Computed values

r2SCAN gives the hafnium zirconium platinum antimonide Hf₂ZrPt₄Sb₄ (No. 121) a C11 of 185 GPa, a C12 of 98.9 GPa, a C13 of 96.8 GPa, a C33 of 182 GPa, a C44 of 59.7 GPa and a C66 of 66.2 GPa.

r2SCAN predicts that wurtz-kesterite Li₂ZnSnSe₄ has a C44 of 17.3 GPa, a C55 of 15.8 GPa, a C66 of 13.2 GPa, a C15 of -0.2 GPa, a C25 of 0.0 GPa and a C35 of 0.4 GPa.

r²SCAN+U gives Fe₄O₃F₅ (No. 63) a C44 of 49.9 GPa, a C55 of 60.3 GPa and a C66 of 26.2 GPa.

r²SCAN+rVV10 predicts that intermetallic LaGaBi₂ (No. 191) has a C11 of 99.9 GPa, a C12 of 36.7 GPa, a C13 of 36.8 GPa, a C33 of 111 GPa and a C44 of 37.6 GPa.

r2SCAN predicts that the strontium silicide Sr₅Si₄ (No. 12) has a C46 of 1.5 GPa.

r2SCAN predicts that intermetallic HfCuGa₂ (No. 123) has a C11 of 202 GPa, a C12 of 95.1 GPa, a C13 of 83.5 GPa, a C33 of 225 GPa, a C44 of 86.2 GPa and a C66 of 78.8 GPa.

r2SCAN gives intermetallic SrAu₁₀Al₂ (No. 69) a C44 of 37.6 GPa, a C55 of 23.7 GPa and a C66 of 5.5 GPa.

r2SCAN gives intermetallic SrMg₁₁Ni (No. 12) a C44 of 36.3 GPa, a C55 of 19.1 GPa, a C66 of 11.0 GPa, a C15 of 5.0 GPa, a C25 of -6.9 GPa and a C35 of -0.6 GPa.

r2SCAN gives MgZrRhPd (F-43m) a C11 of 146 GPa, a C12 of 146 GPa and a C44 of 59.4 GPa.

r2SCAN predicts that intermetallic Rh₂Pd₂Pt₃ (No. 12) has a C46 of -4.5 GPa.

r2SCAN predicts that the calcium magnesium germanide Ca₃Mg₄Ge₄ (No. 71) has a C11 of 108 GPa, a C12 of 39.9 GPa, a C13 of 15.1 GPa, a C22 of 84.4 GPa, a C23 of 24.5 GPa and a C33 of 125 GPa.

r²SCAN+rVV10 gives the barium silver indium telluride BaAgInTe₃ (No. 11) a C11 of 36.3 GPa, a C12 of 22.7 GPa, a C13 of 32.8 GPa, a C22 of 64.0 GPa, a C23 of 25.5 GPa and a C33 of 36.7 GPa.

r²SCAN+U predicts that Ti₁₇O₂₄N₆ (No. 5) has a C46 of -0.1 GPa.

r2SCAN predicts that lanthanum phosphate (LaPO₄) (No. 63) has a C44 of 42.2 GPa, a C55 of 11.8 GPa and a C66 of 23.5 GPa.

r2SCAN gives MoRh6Sn (P4/mmm) a C11 of 396 GPa, a C12 of 187 GPa, a C13 of 182 GPa, a C33 of 370 GPa, a C44 of 142 GPa and a C66 of 177 GPa.

r2SCAN predicts that Mg3Cu4Al7 (C2/m) has a C44 of 59.0 GPa, a C55 of 36.2 GPa, a C66 of 43.2 GPa, a C15 of -9.0 GPa, a C25 of 5.7 GPa and a C35 of -3.0 GPa.

r2SCAN predicts that intermetallic Hf₂Al₃ (No. 43) has a C44 of 80.3 GPa, a C55 of 87.0 GPa and a C66 of 46.3 GPa.

r2SCAN predicts that the gallium vanadium oxide GaV₃O₉ (No. 15) has a C44 of 20.5 GPa, a C55 of 41.5 GPa, a C66 of 41.4 GPa, a C15 of -7.1 GPa, a C25 of 3.8 GPa and a C35 of 6.4 GPa.

r2SCAN gives the gold phosphide Au₃P₁₁ (No. 8) a C11 of 202 GPa, a C12 of 19.7 GPa, a C13 of 48.9 GPa, a C22 of 109 GPa, a C23 of 43.2 GPa and a C33 of 104 GPa.

r²SCAN+rVV10 predicts that BaSn2Te3 (C2/c) has a C46 of -1.4 GPa.

r²SCAN+rVV10 gives SbAsO₄ (No. 11) a C11 of 56.5 GPa, a C12 of 20.3 GPa, a C13 of 14.2 GPa, a C22 of 190 GPa, a C23 of 9.6 GPa and a C33 of 56.7 GPa.

r2SCAN gives the zirconium chromium silicide ZrCrSi (No. 62) a C11 of 256 GPa, a C12 of 95.1 GPa, a C13 of 52.2 GPa, a C22 of 163 GPa, a C23 of 85.7 GPa and a C33 of 257 GPa.

r2SCAN predicts that intermetallic CoGaSn (No. 216) has a C11 of 182 GPa, a C12 of 90.2 GPa and a C44 of 47.2 GPa.

r2SCAN gives intermetallic VRuRhZn (No. 216) a C11 of 373 GPa, a C12 of 180 GPa and a C44 of 118 GPa.